When Hf5Pt [P4/mmm] is calculated with r2SCAN+rVV10, the unit cell volume is 123.9 Å³ and the number of formula units Z is 1.
We ran DFT-PBE on WSiC2 [R3m] and found that its unit cell volume (hexagonal axes) is 141.1 Å³ and its number of formula units Z is 3.
We ran DFT (r2SCAN) on Ca4AuGe3 [Pmm2] and found that its unit cell volume is 200.6 Å³, its number of atoms in the cell is 8 and its volume per atom is 25.07 Å³.
When CsAuSe [Cmcm] is calculated with vdW-DF-C09, the unit cell volume (12 atoms) is 385.8 Å³.
When Ag6Pd [R-3] is calculated with GFN1-xTB (tight binding), the unit cell volume (hexagonal axes) is 387.9 Å³, the number of atoms in the cell is 21 and the volume per atom is 18.47 Å³.
When MgCu2SiS3Se [Cm] is calculated with DFT (LDA), the unit cell volume (Z = 2) is 299.1 Å³.
We ran DFT (LDA) on rhombohedral FeF3 [R-3c] and found that its volume of the unit cell (hexagonal axes) is 271.9 Å³ and its number of atoms in the cell is 24.
When Ba3GaN3 [Cmcm] is calculated with DFT (r2SCAN), the unit cell volume (28 atoms) is 609.3 Å³.